DFT results

| Crystal | Functional | Result |
|---|---|---|
| GaP/Al0.3125Ga0.6875As0.5P0.5 interface on a (001) GaP substrate | HSE06 + SOC | conduction-band offset (Al0.3125Ga0.6875As0.5P0.5 minus GaP) -0.173 eV; valence-band offset (GaP minus Al0.3125Ga0.6875As0.5P0.5) -0.209 eV; calculated band gap E_g of GaP 2.218 eV; calculated band gap E_g of Al0.3125Ga0.6875As0.5P0.5 1.837 eV |
| maghrebite (MgAl2(AsO4)2(OH)2·8H2O) | GW (G0W0@r2SCAN) | calculated band-gap energy 8.0 eV |